Computed values

r2SCAN gives a (110)-oriented surface of La-Cr-Al compound LaCr2Al20 [Fd-3m, no. 227] (outermost layer 5 Al, subsurface 2 Al) a work function φ of 4.23 eV. r2SCAN gives Si5C3 [R3m, no. 160] (+2% uniaxial deformation along [0001]) a frequency of the lowest Γ-point optical mode (negative values denote imaginary frequencies) of 109.7 cm⁻¹. HSE06 predicts that tetragonal cobalt monoselenide [P4/nmm, no. 129] has an electron effective mass of 1.60 m₀. r2SCAN with HSE06 band edges gives interstitial O in Ruddlesden-Popper Sr2TiO4 [I4/mmm] a zero-phonon line for hole capture in charge state -2 of 2.20 eV, a relaxation energy E_rel (hole capture, initial charge -2) of 1.10 eV, an average phonon energy ⟨ħω⟩ for hole trapping at a defect of charge -2 of 38 meV, a Huang–Rhys factor (lower bound) for hole capture in the -2 charge state of 28.9, a crossing-point barrier for nonradiative multiphonon hole capture by the center in charge state -2 of 0.28 eV and a peak emission energy Eem for hole capture at charge -2 (if radiative) of 1.10 eV. G₀W₀@r2SCAN predicts that cadmium pyrotantalate (Cd2Ta2O7) [Fd-3m, no. 227] (start: r²SCAN) has a lowest direct r2SCAN+G0W0 bandgap of 4.27 eV and a difference between the direct and fundamental band gaps (G0W0 from r2SCAN) of 0.45 eV. PBEsol gives MnPtCoNi5 [P4/mmm] a vt (polycrystal) of 3.068 km s⁻¹ and a θD^el of 454.4 K. HSE06 predicts that GeSO4 [Pnma, no. 62] has a calculated Eg^dir of 6.23 eV, a calculated band gap with SOC of 6.16 eV, a ρ_calc of 3.09 g/cm³ and an energy above the convex hull of competing phases of 81 meV/atom. r2SCAN predicts that K2Ge(OH)6 [R-3, no. 148] has a ΔE_hull of 0.0 meV/atom, a cohesion energy of 3.89 eV atom⁻¹ and a ρ_calc of 2.89 g/cm³. r2SCAN+rVV10 gives palladium chromium oxide (Pd2CrO6) [P-1, no. 2] (absolute temperature 600 K) a median MFP of heat-carrying phonons of 16 nm, a v_median of heat-carrying phonons of 4.2 km s⁻¹ and a median phonon lifetime (heat-carrying modes) of 3.8 ps. LAK gives Pb4SbAsBr2 [I-4m2] (remark: doubtful: the gap is so narrow that the bands may be crossed or inverted) a calculated minimum vertical band gap of 0.218 eV. r2SCAN gives Ni in place of Pt at the interface of PtSi(001) on Si(001) (0.84×10¹⁴ per cm²) (remark: another sort of site lies lower; an idealized interface; this method failed its lab check) an interfacial segregation energy relative to bulk PtSi of 0.01 eV. r2SCAN predicts that Cs2Na12S7 [P-3] has a ΔE_hull of 27 meV/atom, a cohesion energy of 2.92 eV atom⁻¹ and a ρ_calc of 2.53 g/cm³.